## Bi2CdTe4 [R-3m]
r²SCAN+rVV10 results
unit cell volume (hexagonal axes): 690.7 Å³
number of formula units Z: 3

## CuPZr3 [Cmcm]
PET-MAD-S 1.6 (machine-learned potential) results
unit cell volume: 393.8 Å³
number of atoms in the cell: 20

## CsLaTe3Zn [Cmcm]
DFT-r2SCAN results
unit cell volume (24 atoms): 953.3 Å³
volume per atom: 39.72 Å³

## beta-BiFeO3
DFT-HSE06 results
volume of the conventional unit cell: 238.0 Å³
number of formula units Z: 4
volume per atom: 11.90 Å³

## AlLa2LuO6 [P4/mmm]
LAK results
unit cell volume (10 atoms): 133.7 Å³

## Al9TaTi2 [Fmmm]
DFT-r2SCAN results
volume of the conventional unit cell (Z = 4): 751.0 Å³
volume per atom: 15.65 Å³

## Ba3Sc2F12 [Immm]
DFT-r2SCAN results
volume of the conventional unit cell (34 atoms): 587.5 Å³

## CaB6O10 [P1]
DFT-r2SCAN results
unit cell volume (Z = 1): 130.4 Å³